Calculated properties

[r2SCAN meta-GGA] sodium barium chromium hydride NaBaCrH6 [F-43m, No. 216]: net magnetic moment μ = 0.00 μB/atom